* PuSF (P4/nmm): DFT-r2SCAN total solar absorptance of an opaque surface 80 %, visible transmittance T$_{vis}$ at a film thickness of 10 nm 83 %, spectral width of the indefinite-permittivity range 0.00 eV, average interband ε₂ between 800 and 2500 nm 4.6
* TaRuIrZn (F$\bar{4}$3m): DFT-r2SCAN total solar absorptance of an opaque surface 47 %, visible transmittance T$_{vis}$ at a film thickness of 10 nm 17 %, average interband ε₂ between 800 and 2500 nm 21